Simulation summary

1. Fe2Pt3Al (C2/m): DFT-r2SCAN conventional cell volume 168.4 Å³, number of formula units Z 2
2. CaPtSi3 (Cmmm): PET-OMat-S (machine-learned potential) unit cell volume (Z = 4) 374.2 Å³
3. tetragonal MgZnF4 (magnesium zinc fluoride) (I4_1md, tetragonal): DFT-PBE volume of the unit cell 283.1 Å³, number of atoms in the cell 24
4. rhombohedral GaTiO3 (gallium titanium oxide) (R-3, rhombohedral): PET-OMat-S (machine-learned potential) conventional cell volume (hexagonal axes) 315.4 Å³, number of formula units Z 6
5. tetragonal beryllium orthosilicate (I-4, tetragonal): DFT-r2SCAN unit cell volume 119.1 Å³, number of atoms in the cell 14, volume per atom 8.510 Å³
6. orthorhombic NbIrSi (niobium iridium silicide) (Pnma, orthorhombic): DFT-r2SCAN cell volume (12 atoms) 177.6 Å³
7. rock-salt niobium(III) nitride: DFT-PBE unit cell volume (Z = 4) 86.26 Å³, volume per atom 10.78 Å³
8. orthorhombic Cu5ZnGaAl2 intermetallic (Cmc2_1, orthorhombic): DFT-r2SCAN unit cell volume 484.9 Å³, number of formula units Z 4
9. Y2O3 (R-3c): DFT-PBEsol unit cell volume (hexagonal axes) 428.3 Å³, number of atoms in the cell 30, volume per atom 14.28 Å³
10. pyrite-type germanium(IV) oxide: BEEF-vdW unit cell volume (12 atoms) 108.8 Å³
11. orthorhombic MgHg2Zn2Te5 (magnesium mercury zinc telluride) (C222_1, orthorhombic): DFT-PBEsol (remark: doubtful: it relaxed to a cell whose proportions differ from the given one's by over 8%) conventional cell volume (40 atoms) 1264 Å³
12. tetragonal Zr2WSi2 (zirconium tungsten silicide) (P4/mbm, tetragonal): DFT-HSE06 unit-cell volume 168.7 Å³, number of atoms in the cell 10
13. trigonal ZrMoN2 (zirconium molybdenum nitride) (P-3m1, trigonal): MACE-MPA-0 (machine-learned potential) volume of the unit cell (Z = 1) 45.61 Å³, volume per atom 11.40 Å³
14. MgZnSSe (P63mc): DFT-PBEsol unit-cell volume 180.2 Å³, number of formula units Z 2, volume per atom 22.52 Å³
15. tetragonal niobium(IV) fluoride (I4/mmm, tetragonal): DFT-r2SCAN unit cell volume (10 atoms) 136.2 Å³
16. tetragonal CsZn4P2As (P4/mmm, tetragonal): MACE-MPA-0+D3(BJ) (machine-learned potential) volume of the unit cell 172.7 Å³, number of formula units Z 1
17. trigonal VCrSe2 (vanadium chromium selenide) (P-3m1, trigonal): DFT-PBEsol (remark: not the ground state) unit cell volume (Z = 1) 66.25 Å³
18. LuAlO3 (R32): DFT-PBE unit cell volume (hexagonal axes) 333.9 Å³, number of atoms in the cell 30
19. rhombohedral MoCoAl10 intermetallic (R-3, rhombohedral): TPSS cell volume V (hexagonal axes) 535.3 Å³, number of atoms in the cell 36
20. monoclinic K2Li2ThS4 (potassium lithium thorium sulfide) (C2/m, monoclinic): optB86b-vdW conventional cell volume 429.9 Å³, number of formula units Z 2
21. monoclinic LiAlW2Si3N8 (Pm, monoclinic): DFT-r2SCAN unit cell volume 156.9 Å³, number of formula units Z 1
22. NbFe2Rh3 (P-62m): DFT-r2SCAN volume of the conventional unit cell 83.40 Å³, number of formula units Z 1, volume per atom 13.90 Å³
23. Ir2Si (Pnma): DFT-r2SCAN unit-cell volume (12 atoms) 161.4 Å³
24. Y2ScInN4 (R-3m): DFT-PBE unit cell volume (hexagonal axes, 24 atoms) 323.6 Å³